DFT results

r2SCAN meta-GGA predicts that HfTiV4Mo2O20 (space group P1, No. 1) has a net magnetic moment of 0.00 μB per formula unit.
BEEF-vdW predicts that Ba2MnSe4 (space group I4/mmm, No. 139) (remark: not the ground state) has a net magnetic moment of 0.00 μB per formula unit.
r2SCAN meta-GGA predicts that Cu3Co2PtNi2 (space group Fmmm) (remark: another spin order may be lower) has a total spin moment per formula unit of 5.46 μB.
r2SCAN+rVV10 gives Rb2NaYCl6 (space group Fm-3m, No. 225) a magnetic moment per formula unit of 0.00 μB.